| Formula | Symmetry | Functional | Volume of the conventional unit cell (52 atoms) [Å³] | Volume per atom [Å³] |
|---|---|---|---|---|
| SrHf5N7 | Cmcm | r2SCAN | 667.7 | 12.84 |